## Sr$_{3}$BiN (100) (Pm$\bar{3}$m) covered by RbI (100) (Fm$\bar{3}$m)
r2SCAN+rVV10 with HSE06 band edges results
hole barrier from RbI into Sr$_{3}$BiN: -4.20 eV
electron barrier from Sr$_{3}$BiN into RbI: -0.317 eV

## LiZnN (110) (F$\bar{4}$3m) covered by GeTe (11$\bar{2}$0) (R3m)
r2SCAN+rVV10 with HSE06 band edges results
hole barrier from GeTe into LiZnN: 1.22 eV

## Sr$_{3}$P$_{2}$O$_{8}$ (0001) (R$\bar{3}$m) covered by ZnSiO$_{3}$ (100) (C2/c)
r2SCAN+rVV10 with HSE06 band edges results
hole barrier from ZnSiO$_{3}$ into Sr$_{3}$P$_{2}$O$_{8}$: -0.21 eV
electron barrier from Sr$_{3}$P$_{2}$O$_{8}$ into ZnSiO$_{3}$: -2.19 eV

## ZrO$_{2}$ (100) (P4$_{2}$/nmc) covered by Ag$_{2}$BaGeS$_{4}$ (110) (I$\bar{4}$2m)
r2SCAN+rVV10 with HSE06 band edges results
hole barrier from Ag$_{2}$BaGeS$_{4}$ into ZrO$_{2}$: 3.01 eV
electron barrier from ZrO$_{2}$ into Ag$_{2}$BaGeS$_{4}$: -1.06 eV